Simulation summary

With PBEsol, we obtain for rhombohedral KNCO (R3m, no. 160) a cell volume V (hexagonal axes) of 236.7 Å³ and a number of formula units Z of 3. With PET-OMat-S (machine-learned potential), we obtain for KMnF2Cl2 (P4/mmm) a unit-cell volume of 127.7 Å³ and a number of formula units Z of 1. With PBEsol, we obtain for In2AlGaP2Sb2 (Pm) a cell volume of 214.7 Å³ and a number of formula units Z of 1. With revTPSS, we obtain for RuB (Immm) a volume of the conventional unit cell (Z = 4) of 81.14 Å³. With r2SCAN+rVV10, we obtain for tetragonal MnCuSeI (P4/nmm, no. 129) a unit-cell volume (8 atoms) of 198.2 Å³ and a volume per atom of 24.77 Å³. Calculations on hexagonal La9Sb16Br3 (P6_3/m, no. 176) with r2SCAN+rVV10 yield a volume of the unit cell of 1709 Å³ and a number of formula units Z of 2. Calculations on tetragonal HgF (mercurous fluoride) (I4/mmm, no. 139) with LDA (remark: doubtful: it relaxed to a cell whose proportions differ from the given one's by over 8%) yield a cell volume V of 128.9 Å³ and a number of atoms in the cell of 8. With SevenNet-l3i5 (machine-learned potential), we obtain for ZnPbSeTe (P3m1) a cell volume (Z = 3) of 407.7 Å³.